Mg$_{2}$Sr$_{3}$As$_{4}$ (C2/m) / r²SCAN+rVV10 / formation energy relative to the convex hull: 41 meV per atom / cohesive energy: 3.59 eV/atom / density of states at the Fermi level: 0.08 per eV per atom / band-structure Sommerfeld coefficient γ$_{band}$: 1.71 mJ/(mol K²) / mass density: 4.30 g cm⁻³
Ga$_{3}$RhScY$_{2}$Ge$_{2}$ (Amm2) / r2SCAN meta-GGA / formation energy relative to the convex hull: 4 meV per atom / cohesive energy: 4.65 eV/atom / density of states at the Fermi level: 0.25 per eV per atom / band-structure Sommerfeld coefficient γ$_{band}$: 5.22 mJ/(mol K²) / mass density: 6.69 g cm⁻³
VEu$_{2}$O$_{4}$ (I4/mmm) / r2SCAN meta-GGA / formation energy relative to the convex hull: 0.0 meV per atom / cohesive energy: 6.04 eV/atom / density of states at the Fermi level: 1.00 per eV per atom / band-structure Sommerfeld coefficient γ$_{band}$: 16.45 mJ/(mol K²) / mass density: 7.75 g cm⁻³
Ir$_{3}$CoV$_{4}$ (I4/mmm) / r2SCAN meta-GGA / formation energy relative to the convex hull: 84 meV per atom / cohesive energy: 6.03 eV/atom / density of states at the Fermi level: 0.80 per eV per atom / band-structure Sommerfeld coefficient γ$_{band}$: 15.12 mJ/(mol K²) / mass density: 13.1 g cm⁻³ / formation energy with SOC: -0.436 eV/atom
Ni$_{2}$TbB$_{2}$C (I4/mmm) / r2SCAN meta-GGA / formation energy relative to the convex hull: 0.0 meV per atom / density of states at the Fermi level: 0.51 per eV per atom / band-structure Sommerfeld coefficient γ$_{band}$: 7.20 mJ/(mol K²) / mass density: 7.96 g cm⁻³
Ba2Ir2GaSn3 (Cm) / r2SCAN meta-GGA / formation energy relative to the convex hull: 46 meV per atom / cohesive energy: 4.46 eV/atom / density of states at the Fermi level: 0.57 per eV per atom / band-structure Sommerfeld coefficient γ$_{band}$: 10.64 mJ/(mol K²) / mass density: 8.65 g cm⁻³ / formation energy with SOC: -0.588 eV/atom
Bi$_{3}$InPd$_{12}$ (P4/mmm) / r2SCAN meta-GGA / formation energy relative to the convex hull: 11 meV per atom / cohesive energy: 3.96 eV/atom / density of states at the Fermi level: 0.48 per eV per atom / band-structure Sommerfeld coefficient γ$_{band}$: 18.1 mJ/(mol K²) / mass density: 12.39 g cm⁻³ / formation energy with SOC: -0.262 eV/atom
AgCu$_{3}$Ba$_{2}$As$_{4}$ (P$\bar{4}$m2) / r2SCAN meta-GGA / formation energy relative to the convex hull: 31 meV per atom / cohesive energy: 3.60 eV/atom / density of states at the Fermi level: 0.41 per eV per atom / band-structure Sommerfeld coefficient γ$_{band}$: 9.6 mJ/(mol K²) / mass density: 6.99 g cm⁻³